TiTaIrRu5 in Pmm2, on the lattice of TiTaIrCo5 by HSE06 -> density of states within about 0.2 eV of the Fermi energy 0.691 states/eV per atom
Pt<sub>2</sub>CoAl<sub>3</sub> in P4/mmm, +1.5% uniaxial strain parallel to [110] by HSE06 -> density of states within about 0.2 eV of the Fermi energy 0.240 states/eV per atom, strain energy E<sub>s</sub> 1.812 meV per atom, longitudinal stress in uniaxial tension (+) or compression (−) 3.244 GPa
Ru2PtAl3 in P4/mmm, at 5 GPa by HSE12 -> density of states within about 0.2 eV of the Fermi energy 0.171 states/eV per atom
SrMgPt<sub>2</sub>Al in I-4m2 by HSE06 -> density of states within about 0.2 eV of the Fermi energy 0.342 states/eV per atom
Sc<sub>2</sub>NiCu<sub>6</sub>(001) in C2/m, thickness t = 11.2 Å by PBEsol -> density of states within about 0.2 eV of the Fermi energy 0.598 states/eV per atom
LaYCuZn in F-43m by PBEsol -> density of states within about 0.2 eV of the Fermi energy 0.997 states/eV per atom, average Fermi velocity 3.177 10⁵ m/s
FeB-type zirconium monogermanide by SCAN -> density of states within about 0.2 eV of the Fermi energy 0.220 states/eV per atom
Zr<sub>3</sub>Mo<sub>3</sub>C<sub>4</sub> in C2 by AM05 -> density of states within about 0.2 eV of the Fermi energy 0.531 states/eV per atom